{"formula": "Sr2Pt4Ga3Sn", "sg": "P-4m2", "xc": "DFT (r2SCAN)", "states at the Fermi level per eV per atom of its element (Sr 4d)": 0.37, "states at the Fermi level per eV per atom of its element (Pt 5d)": 0.32, "states at the Fermi level per eV per atom of its element (Ga 4s)": 0.083, "states at the Fermi level per eV per atom of its element (Ga 4p)": 0.39, "states at the Fermi level per eV per atom of its element (Sn 5s)": 0.037, "states at the Fermi level per eV per atom of its element (Sn 5p)": 0.57}
{"formula": "SrNiTiS₃", "sg": "P2₁/m", "xc": "hybrid DFT (HSE06)", "sizes of the largest moments within atomic spheres (Ni) [μB]": 0.84, "sizes of the largest moments within atomic spheres (Ti) [μB]": 0.67}
{"formula": "SnMoO₅", "sg": "C2/m", "xc": "r2SCAN+rVV10", "density [g/cm³]": 5.44, "energy above competing phases [meV/atom]": 87, "cohesive energy [eV/atom]": 5.33}
{"formula": "Ba₃Lu₂IrO₉", "sg": "P-3m1", "xc": "DFT (r2SCAN)", "mean Bader charge (Ba) [e]": 1.59, "mean Bader charge (Lu) [e]": 2.16, "mean Bader charge (Ir) [e]": 2.27, "mean Bader charge (O) [e]": -1.26}
{"formula": "Mn₃NP", "sg": "Cmcm", "case": "moments aligned ferromagnetically", "xc": "HSE12", "density of states within about 0.4 eV of the Fermi level [states/eV per atom]": 0.183, "spin polarisation near the Fermi level [%]": 76.33, "largest spin moment on one atom [μB]": 4.238}
{"formula": "Zr₃Pd₄Bi₄", "sg": "I-42m", "xc": "DFT (r2SCAN)", "calculated least direct gap [eV]": 1.08, "calculated band gap with spin-orbit coupling [eV]": 0.45}
{"formula": "Ag4Au5Bi", "sg": "P4/mmm", "xc": "DFT (r2SCAN)", "states at Fermi level with spin-orbit coupling [per eV per atom]": 0.28}
{"formula": "MgTi₂C", "sg": "R-3m", "case": "(11-20) slab, 9.2-Å-thick slab", "xc": "DFT (r2SCAN)", "work function [eV]": 3.32}
{"formula": "ordered Ta₀.₁Nb₀.₉", "sg": "P4/mmm", "case": "under biaxial strain of -1% in the (001) plane", "xc": "DFT (r2SCAN)", "remark": "doubtful", "energy relative to the unstrained cell [meV/atom]": 2.289}
{"formula": "K₂AgPuCl₈", "sg": "P-1", "xc": "r2SCAN+U", "band centre from the valence band top (filled shells, Pu 5f) [eV]": -2.15, "electrons per atom (filled shells, Cl 3p)": 5.4, "band centre from the valence band top (filled shells, Cl 3p) [eV]": -1.84}
{"formula": "BaAg₂VSe₃S", "sg": "P1", "xc": "r2SCAN+rVV10", "resistivity times mean free path along worst axis [×10⁻¹⁶ Ω m²]": 282, "spin polarisation of current [%]": -9}
{"formula": "rutile-type SiO₂", "case": "ε = -3% along [100], all other strain components zero", "xc": "BKS (force field)", "energy relative to the unstrained cell [meV/atom]": 14.64, "uniaxial stress, positive in tension [GPa]": -21.00}
{"formula": "Sc2Fe3Si", "sg": "P63/mmc", "xc": "DFT-PBEsol", "resistivity at 300 K [μΩ cm]": 66.0}
{"formula": "CsAu₃S₂", "sg": "P-3m1", "case": "temperature: 300", "xc": "Boltzmann equation in r2SCAN", "mean lattice thermal conductivity at 300 K by the Boltzmann equation in r2SCAN [W/(m K)]": 0.39, "lattice thermal conductivity in its worst direction at 300 K by the Boltzmann equation in r2SCAN [W/(m K)]": 0.23, "ratio of the best direction's lattice thermal conductivity to the worst's at 300 K by the Boltzmann equation in r2SCAN": 2.04, "mean width of the phonons, as a share of their frequency, at 300 K by the Boltzmann equation in r2SCAN [%]": 5.24, "share of the lattice thermal conductivity that is tunnelling between modes at 300 K by the Boltzmann equation in r2SCAN [%]": 20.52}
{"formula": "NbV₃O₈", "sg": "P2/m", "xc": "PET-OMat-S (machine-learned potential)", "lowest optical phonon at the zone centre (negative if imaginary) [cm⁻¹]": -98.46}
{"formula": "Mg2ZrNi", "sg": "P4mm", "xc": "DFT (r2SCAN)", "interband ε2 (0.5 eV)": 50, "interband ε2 (0.75 eV)": 34, "interband ε2 (1 eV)": 41, "interband ε2 (1.25 eV)": 21, "interband ε2 (1.5 eV)": 16, "interband ε2 (2 eV)": 15}
{"formula": "KBe4As3", "sg": "P4/mmm", "xc": "PBEsol+D3", "formation energy [eV/atom]": -0.25}
{"formula": "Ni₂Pd₃", "sg": "I4/mmm", "case": "double counting: fixed, kelvin: 600", "xc": "PBEsol+DMFT at 600 K with a fixed double counting", "magnetic ions' share of the states at the poorer edge of the gap by DMFT, taken as 0 if there is no gap or a wide band sets it [%]": 0.00}
{"formula": "Au₂CuIn₄", "sg": "R-3m", "case": "lattice fixed to that of Au₂CuSn₄", "xc": "HISS", "density of states within about 0.2 eV of the Fermi level [states/eV per atom]": 0.333}
{"formula": "Ti₄In₂CO", "sg": "P-3m1", "xc": "PET-OMat-S (machine-learned potential)", "remark": "without LO-TO splitting", "highest zone-center phonon [cm-1]": 629}
{"formula": "AuAlSiSe₄", "sg": "I-4", "xc": "hybrid DFT (HSE06)", "calculated band gap [eV]": 2.23}
{"formula": "SrMg₂H₆", "sg": "P-31m", "case": "under biaxial strain of -0.75% in the (11-20) plane", "xc": "DFT-PBEsol", "lowest optical phonon at the zone centre (negative if imaginary) [cm⁻¹]": 41.05}
{"formula": "Na₃LaPu₂Te₆", "sg": "C2/m", "xc": "r2SCAN+rVV10", "field gradient Vzz (La) [×10²¹ V/m²]": 2.14, "field gradient's asymmetry (La)": 0.02, "quadrupole coupling size (La) [MHz]": 10.6, "highest NQR line (La) [MHz]": 2.28}
{"formula": "SrPtZn₂Ga", "sg": "Imm2", "xc": "DFT (r2SCAN)", "nearest neighbours (Pt–Ga) [Å]": 2.52, "nearest neighbours (Zn–Zn) [Å]": 2.53, "nearest neighbours (Sr–Pt) [Å]": 3.36}